First-principles data

Compound  Functional  Volume of the unit cell (Z = 2) [Å³]  Volume per atom [Å³]
Ti2InC MAX phase  B3LYP  122.4  15.30